formula; symmetry; method; result
Cs2MgH4; I4/mmm; DFT-r2SCAN; "cell volume 273.3 Å³; number of atoms in the cell 14"
NiFe; R-3m; MS2; "conventional cell volume (hexagonal axes) 65.31 Å³; number of atoms in the cell 6; volume per atom 10.88 Å³"
MoPt2Au2; P-3m1; DFT-r2SCAN; "conventional cell volume 81.21 Å³; number of atoms in the cell 5"
Y3RuAl3Sn2; P-62m; DFT-PBEsol; "unit cell volume 191.9 Å³; number of atoms in the cell 9"
MnFePdNi2Pt3; Amm2; DFT-PBE; "conventional cell volume (Z = 2) 221.4 Å³; volume per atom 13.84 Å³"
TiNb5Co8Ag2; P2/m; DFT-PBEsol; cell volume V (Z = 1) 216.3 Å³
LaRhBi2; P4/nmm; r2SCAN+rVV10; "unit cell volume (Z = 2) 212.0 Å³; volume per atom 26.50 Å³"
ThCCl; C2/m; r2SCAN+rVV10; unit-cell volume (12 atoms) 259.9 Å³
LiPmGeO4; Pbcn; DFT-r2SCAN; "cell volume (28 atoms) 324.0 Å³; volume per atom 11.57 Å³"
TaNb3O8; Pmmm; DFT-r2SCAN; "cell volume 141.5 Å³; number of formula units Z 1; volume per atom 11.79 Å³"
MgZrNi2Sb2; R3m; DFT-PBEsol; "unit cell volume (hexagonal axes) 331.3 Å³; number of formula units Z 3"
VB3; R-3m; r2SCAN+SOC; "volume of the unit cell (hexagonal axes) 201.6 Å³; number of atoms in the cell 24"